Computed values

| formula | space group | case | method | remark | result |
|---|---|---|---|---|---|
| tetragonal Y2Ir4GaGe3 | P-4m2, tetragonal | - | DFT (r2SCAN) | - | hyperbolic window width 0.00 eV; absorptive part ε2 of the interband dielectric function averaged from 800 to 2500 nm 30 |
| orthorhombic BaMg7Ag5 | Imm2, orthorhombic | - | DFT (r2SCAN) | - | CIE 1976 lightness 90; a* 2; b* coordinate in CIELAB colour space 7; C* value in CIELAB color space 7 |
| hexagonal FeCo3 | P-6m2, hexagonal | - | DFT (r2SCAN) | - | volumetric mass density 8.77 g/cm^3; energy above the lowest-energy combination of other phases 181 meV/atom; cohesive energy Ec 4.64 eV/atom; Fermi-level density of states 0.84 per eV per atom |
| amorphous Hf0.67Lu0.18Ta0.09La0.06O1.93 | - | - | r2SCAN+rVV10 | a learned potential made the glass | harmonic specific heat at 500 K 0.317 J/(g K); harmonic specific heat at 600 K 0.327 J/(g K) |
| ZnNi2AsO6 | P1 | - | r2SCAN+U and HSE06 | - | electronic part of the relative permittivity (εel) 5.31; phonon contribution to the static permittivity 7.60; refractive index (RI) 2.30; optical anisotropy Δn 0.324; normal-incidence reflectivity from ε∞ 0.156; electronic contribution to the polarizability 13.6 Å³ per formula unit |
| FeSi-type RuGe | - | - | DFT-PBEsol | without LO-TO splitting | highest optical phonon frequency at Γ 301 cm-1 |
| monoclinic Pt7Ag4 | C2/m, monoclinic | - | DFT (r2SCAN) | - | reflectivity at 450 nm 63 %; reflectivity at 550 nm 70 %; reflectivity at 633 nm 74 %; reflectivity at 650 nm 74 % |
| H2HgNCl | Pmma | +1% uniaxial strain along [010] | HSE06+D3 | - | lowest zone-center optical phonon frequency (negative if imaginary) 38.24 cm-1 |
| orthorhombic dicalcium cuprate (Ca2CuO3) | Immm, orthorhombic | H atom occupying an O lattice site (H_O) (next to 1 Cu), 3.7% H substitution | r2SCAN+D3(BJ) | - | electronic density of states near the Fermi level (within about 0.4 eV) 0.143 states/eV per atom |
| Pd(111) deposited on Mo-terminated MoC(0001) | - | - | r2SCAN+rVV10 | - | interfacial work of separation 4.81 J/m^2; work of adhesion (capped at twice the metal surface energy) 3.78 J/m^2; Young–Dupré contact angle 0 degrees; interfacial spacing d 2.23 Å |
| NiTeF2 | R-3m | - | r2SCAN+U+rVV10 | - | wavelength of the dip in reflectivity 570 nm; minimum reflectance of the dip 27 % |
| C4H6Se4 | P21/c | - | rVV10 | - | volume per atom 13.2 Å^3/atom |
| tetragonal LaZnSbO | P4/nmm, tetragonal | - | DFT (r2SCAN) | may be too low, without LO-TO splitting | ω_max 485 cm-1 |
| FrK2F3 | P-3m1 | +1.2% uniaxial strain along [0001] | DFT-PBEsol | - | E_strain 0.294 meV/atom; uniaxial stress σ (positive in tension) 0.372 GPa |
| monoclinic Ca2CuTeO6 | P2_1/c, monoclinic | - | DFT (r2SCAN) | elastically unstable | single-crystal elastic constant C44 91.6 GPa; single-crystal elastic constant C55 74.7 GPa; single-crystal elastic constant C66 -61.2 GPa; single-crystal elastic constant C15 -11.0 GPa; single-crystal elastic constant C25 4.9 GPa; single-crystal elastic constant C35 -15.3 GPa |
| Co5Cu3Be6 | P4/mmm | - | DFT-PBEsol | the magnetic order is undecided | largest local moment 1.58 μ_B; μ0M 0.14 T; absolute spin polarisation at the Fermi level 17 %; energy of the lowest non-ferromagnetic order relative to the ferromagnetic state 2 meV per magnetic atom |
| crystalline Ni gate on HfSiO4, interfacial oxygen 4.5 nm⁻² | - | - | r2SCAN with HSE06 band edges | a learned potential made the glass; doubtful | Schottky barrier to the valence band 2.813 eV |
| tetragonal Ti2MoGe2 | P4/mbm, tetragonal | - | DFT (r2SCAN) | - | titanium 3d density of states at the Fermi energy per eV per titanium atom 0.44; molybdenum 4d density of states at the Fermi energy per eV per molybdenum atom 0.53; germanium 4s density of states at the Fermi energy per eV per germanium atom 0.004; germanium 4p density of states at the Fermi energy per eV per germanium atom 0.066 |
| MgV4Ir5 | P4/mmm | - | DFT (r2SCAN) | - | single-crystal elastic constant C11 477 GPa; single-crystal elastic constant C12 77.1 GPa; single-crystal elastic constant C13 165 GPa; single-crystal elastic constant C33 333 GPa; single-crystal elastic constant C44 136 GPa; single-crystal elastic constant C66 79.7 GPa |
| tetragonal Y2CoRh | P4/mmm, tetragonal | - | DFT (r2SCAN) | - | magnetization M 0.09 μ_B/atom |
| RbBeTiTe3 | P21/m | - | r2SCAN+rVV10 | - | mean Bader charge on rubidium atoms 0.79 e; mean Bader charge on beryllium atoms 1.55 e; mean Bader charge on titanium atoms 1.44 e; mean Bader charge on tellurium atoms -1.26 e |
| Sb(01-15) covered by BaNb7O9(001) | - | - | r2SCAN+rVV10 | - | interfacial work of separation 0.61 J/m^2; minimum interfacial distance 2.82 Å; contact potential -1.02 eV |
| Ca3Cu2Zn2As4 | P-3m1 | interstitial H | hybrid DFT (HSE06) | - | (0/-) charge transition level above the VBM 0.00 eV; (0/-) charge transition level below the CBM 0.67 eV |
| orthorhombic Mg8Ir2Pd | Immm, orthorhombic | - | DFT (r2SCAN) | - | imaginary part of the interband dielectric function at 3 eV 13; imaginary part of the interband dielectric function at 5 eV 3.1 |
| monoclinic C7H4NiO2S7 | C2/c, monoclinic | at 1 GPa | DSH | - | calculated direct gap Eg,dir 1.071 eV |
| Pd(111) covered by WC(10-10) | - | - | r2SCAN+rVV10 | - | interfacial work of separation 4.60 J/m^2; minimum interfacial distance 1.97 Å; contact potential 0.307 eV |
| monoclinic Ba2BSe4 | P2_1/m, monoclinic | - | r2SCAN+rVV10 | - | modulus of rigidity 18.2 GPa; E 45.6 GPa; Poisson's ratio 0.25; volumetric mass density 5.20 g/cm^3; K 26.6 GPa; Ranganathan–Ostoja-Starzewski anisotropy index 1.3 |
| tetragonal ZrTiAs | I4/mmm, tetragonal | at 10 GPa | DFT-PBEsol | without LO-TO splitting | highest optical phonon frequency at Γ 380 cm-1 |
| rhombohedral Fe5CoTe6 | R-3, rhombohedral | - | DFT-PBEsol | doubtful | magnetization M 0.51 μ_B/atom |
| trigonal Hf3FeCo2 | P-3m1, trigonal | neutral Co-on-Hf antisite defect (Co_Hf) (next to 4 Co and 4 Fe), supercell size: 36 atoms, reference: pure elements | r2SCAN+rVV10 | doubtful: it includes the strain energy of another functional's geometry | E_form 1.72 eV |
| hexagonal Ti4PN2S | P-6m2, hexagonal | - | DFT (r2SCAN) | - | S 3p orbital occupancy per atom 4.6; band center ε_3p − EF of occupied S states -5.56 eV |
| hexagonal Y3CuGa2Al3 | P-62m, hexagonal | - | DFT (r2SCAN) | - | main component Vzz of the EFG tensor at Y -4.57 ×10²¹ V/m²; electric field gradient asymmetry η at the yttrium nucleus 0.40; main component Vzz of the EFG tensor at Cu 0.16 ×10²¹ V/m²; electric field gradient asymmetry η at the copper nucleus 0.00; magnitude of CQ(Cu) 0.868 MHz; highest Cu NQR frequency 0.434 MHz |